With r2SCAN+SOC, we obtain for Mn3Ni2 in P4/mmm a magnetic polarization J (spin only) of 1.74 T.
Calculations on Mn4Co11Ge5 in R-3m with r2SCAN+SOC yield a magnetic polarization J (spin only) of 1.32 T.
Calculations on VWAs4 in Cm with r2SCAN+SOC yield a magnetic polarization J (spin only) of 0.08 T.
With r2SCAN+SOC, we obtain for CrCo3 in Pmmn a magnetic polarization J (spin only) of 0.42 T.